| Compound | Symmetry | Case | Method | Remark | Result |
|---|---|---|---|---|---|
| CdTe | P6422 | Te on Cd's site | DD-RSH-CAM | - | transition level above valence band (+2/+1) 0.22 eV; transition level below conduction band (+2/+1) 0.92 eV; transition level above valence band (+1/0) 0.54 eV; transition level below conduction band (+1/0) 0.59 eV; transition level above valence band (0/-1) 1.02 eV; transition level below conduction band (0/-1) 0.11 eV |
| beta-silicon nitride | P6_3/m | Mg-vacancy pair (Mg(Si)–V(N)) | HSE06 hybrid DFT | - | transition level above valence band (+1/-1) 1.31 eV; transition level below conduction band (+1/-1) 4.47 eV; transition level above valence band (-1/-2) 4.35 eV; transition level below conduction band (-1/-2) 1.43 eV; transition level above valence band (-2/-3) 4.89 eV; transition level below conduction band (-2/-3) 0.88 eV |
| ordered AgAlSe0.5S1.5 | C2 | S vacancy, 4c lattice site at (0.25, 0.27, 0.7) in reduced coordinates | HSE06 hybrid DFT | - | transition level above valence band (+2/0) 1.01 eV; transition level below conduction band (+2/0) 1.91 eV; transition level above valence band (0/-1) 2.51 eV; transition level below conduction band (0/-1) 0.41 eV |
| hexagonal lanthanum oxide | - | O-site C | r2SCAN meta-GGA | the host may rearrange around C_O(+4); the host may rearrange around C_O(+2) | transition level above valence band (+4/+2) 2.19 eV |
| Nd(IO3)3 | P21/c | O vacancy, site 4e at 0.33 0.59 0.88 | r²SCAN with HSE06 band edges | further charges may be stable; 4f levels left out | transition level above valence band (+2/+1) 1.77 eV; transition level below conduction band (+2/+1) 3.14 eV; transition level above valence band (+1/0) 1.81 eV; transition level below conduction band (+1/0) 3.10 eV |
| BeCdSe2 | Pna2_1 | Cd-site Ni | HSE06 hybrid DFT | - | transition level above valence band (0/-1) 1.81 eV; transition level below conduction band (0/-1) 1.00 eV |
| GaAl3N4 | Pm | N on Ga's site | HSE06 hybrid DFT | - | transition level above valence band (+2/+1) 1.16 eV; transition level below conduction band (+2/+1) 3.77 eV; transition level above valence band (+1/0) 2.29 eV; transition level below conduction band (+1/0) 2.64 eV; transition level above valence band (0/-1) 2.63 eV; transition level below conduction band (0/-1) 2.30 eV |
| Bi12O20Sn | I23 | Bi-site Zr | r²SCAN with HSE06 band edges | - | transition level above valence band (+1/-1) 2.63 eV; transition level below conduction band (+1/-1) 0.88 eV |
| NiAs-type BaO | P63/mmc | Ba vacancy | r²SCAN with HSE06 band edges | - | transition level above valence band (-1/-2) 0.72 eV; transition level below conduction band (-1/-2) 3.09 eV |
| ordered Mg0.25Cd0.75Se | P-43m | Se-site F | r²SCAN+rVV10 with HSE06 band edges | further charges may be stable | transition level above valence band (+1/-1) 1.79 eV; transition level below conduction band (+1/-1) 0.25 eV |
| C12H12CdCl2N2O2 | P-1 | N vacancy | HSE06 hybrid DFT | - | transition level above valence band (+1/0) 1.91 eV; transition level below conduction band (+1/0) 1.73 eV |
| Ba2O6PtZr | Fm-3m | Pt antisite on the Ba site | HSE06 hybrid DFT | further charges may be stable | transition level above valence band (+2/+1) 0.17 eV; transition level below conduction band (+2/+1) 3.14 eV; transition level above valence band (+1/0) 0.46 eV; transition level below conduction band (+1/0) 2.85 eV |
| ordered AgGa0.5Al0.5Te2 | I-4 | Ga-site Si | HSE06 hybrid DFT | further charges may be stable | transition level above valence band (+1/-1) 1.32 eV; transition level below conduction band (+1/-1) 0.32 eV |
| Ba4Ga2O7 | P2_1/c | Ga self-interstitial | r²SCAN with HSE06 band edges | - | transition level above valence band (-2/-3) 4.74 eV |
| GeMg2S4 | Pnma | S self-interstitial | r²SCAN with HSE06 band edges | - | transition level above valence band (+2/+1) 0.76 eV; transition level below conduction band (+2/+1) 2.74 eV; transition level above valence band (+1/0) 0.80 eV; transition level below conduction band (+1/0) 2.70 eV; transition level above valence band (0/-2) 3.13 eV; transition level below conduction band (0/-2) 0.37 eV |
| kyawthuite (bismuth antimonate) | - | Bi-site Sn | HSE06 hybrid DFT | - | transition level above valence band (+1/0) 1.53 eV; transition level below conduction band (+1/0) 2.77 eV; transition level above valence band (0/-1) 2.31 eV; transition level below conduction band (0/-1) 1.99 eV |
| quartz-type boron arsenate | P3_121 | O-site F, 6c lattice site at (0.08, 0.69, 0.78) in reduced coordinates | HSE06 hybrid DFT | - | transition level above valence band (+1/-1) 3.90 eV; transition level below conduction band (+1/-1) 2.67 eV |
| Ta4Co5As5 | I-4 | N on As's site, site 8g at 0.09 0.21 0.75 | r²SCAN with HSE06 band edges | - | transition level above valence band (+1/0) 0.78 eV; transition level below conduction band (+1/0) 1.11 eV; transition level above valence band (0/-2) 1.28 eV; transition level below conduction band (0/-2) 0.60 eV |
| half-Heusler titanium cobalt antimonide | F-43m | Sb-site O | r²SCAN with HSE06 band edges | - | transition level above valence band (-1/-2) 0.95 eV; transition level below conduction band (-1/-2) 0.46 eV; transition level above valence band (-2/-3) 1.12 eV; transition level below conduction band (-2/-3) 0.28 eV |
| Al2Se3 | Cc | Se on Al's site, site 4a at 0.03 0.25 0.5 | DD-RSH-CAM | - | transition level above valence band (+3/+1) 0.64 eV; transition level below conduction band (+3/+1) 2.83 eV; transition level above valence band (+1/0) 0.78 eV; transition level below conduction band (+1/0) 2.69 eV; transition level above valence band (0/-1) 1.02 eV; transition level below conduction band (0/-1) 2.44 eV |
| Ga4S7Sn | Pc | Ga antisite on the Sn site | DD-RSH-CAM | further charges may be stable | transition level above valence band (+1/-1) 1.91 eV; transition level below conduction band (+1/-1) 1.87 eV |
| CuPt-ordered Ga2AsP | R3m | As vacancy | DD-RSH-CAM | further charges may be stable | transition level above valence band (-2/-3) 1.77 eV; transition level below conduction band (-2/-3) 0.15 eV |
| wurtzite magnesium selenide | - | Se-site As | r²SCAN+rVV10 with HSE06 band edges | - | transition level above valence band (+3/+2) 0.39 eV; transition level below conduction band (+3/+2) 3.29 eV; transition level above valence band (+2/+1) 0.48 eV; transition level below conduction band (+2/+1) 3.20 eV; transition level above valence band (+1/0) 0.72 eV; transition level below conduction band (+1/0) 2.96 eV |
| GaLiO6Si2 | C2/c | O-site F, 8f site at (0.13, 0.26, 0.67) | HSE06 hybrid DFT | The perfect crystal gains by a distortion that a defect or a carrier set off in another calculation, so it is probably unstable at 0 K, and these numbers are for the undistorted form | transition level above valence band (+1/-1) 5.37 eV; transition level below conduction band (+1/-1) 1.14 eV |